Calculated properties

We ran r2SCAN+rVV10 with HSE06 band edges on the MgCu2-type YPt$_{2}$(100)/anticotunnite cesium sulfide (100) interface (remark: this method failed a lab check: a barrier's change between two metals on one substrate) and found that its n-type SBH is 0.64 eV and its p-type SBH is 2.58 eV. When SnInSrBa (Amm2) is calculated with r2SCAN, the spectral extent of optical hyperbolicity is 0.26 eV and the average interband contribution to Im(ε) in the 800–2500 nm range is 10.